DFT results

According to MACE-MPA-0 (machine-learned potential), ZnGa2GeO6 [I4/m] has a conventional cell volume (20 atoms) of 225.6 Å³.
At the DFT-r2SCAN level, antifluorite lithium selenide [Fm-3m, cubic] shows a volume of the conventional unit cell (Z = 4) of 214.3 Å³.
At the DFT (LDA) level, IGZO [R3m, rhombohedral] shows a unit cell volume (hexagonal axes) of 241.1 Å³, a number of formula units Z of 3 and a volume per atom of 11.48 Å³.
At the MACE-MPA-0 (machine-learned potential) level, GeTi5C5Sn [Cm, monoclinic] shows a unit cell volume (24 atoms) of 283.8 Å³ and a volume per atom of 11.83 Å³.
According to r²SCAN+rVV10, ZnGa4As4S [R3m, rhombohedral] has a unit-cell volume (hexagonal axes, 30 atoms) of 658.5 Å³.
According to DFT-r2SCAN, InGaBN3 [I4mm, tetragonal] has a unit cell volume of 122.3 Å³ and a number of formula units Z of 2.
At the DFT-r2SCAN level, In5N2P3 [Cm, monoclinic] shows a cell volume (20 atoms) of 422.5 Å³.
According to DFT (LDA), bcc iron has a volume of the unit cell of 20.88 Å³ and a number of atoms in the cell of 2.
According to PBEsol+D3(BJ), bcc aluminum has a unit cell volume of 31.90 Å³ and a number of atoms in the cell of 2.
At the WC level, ruthenium monosilicide [F-43m, cubic] shows a volume of the unit cell of 146.2 Å³ and a number of atoms in the cell of 8.
At the PBE+D3(BJ) level, Sb2Se2Te [Cm, monoclinic] shows a unit cell volume (10 atoms) of 279.2 Å³.
At the DFT-PBEsol level, WAu3 [P63/mmc] shows a volume of the unit cell (8 atoms) of 133.4 Å³ and a volume per atom of 16.67 Å³.
At the DFT-r2SCAN level, KMnS2 [C2/m] shows a cell volume V (16 atoms) of 395.8 Å³.
According to DFT-PBE, inverse perovskite potassium auride oxide has a unit cell volume (Z = 1) of 151.5 Å³ and a volume per atom of 30.31 Å³.
According to DFT-r2SCAN, CaGeO3 [C2/c] has a volume of the conventional unit cell of 536.0 Å³ and a number of atoms in the cell of 40.
At the DFT-r2SCAN level, NiAl5 [C2/m, monoclinic] shows a unit cell volume of 174.0 Å³ and a number of atoms in the cell of 12.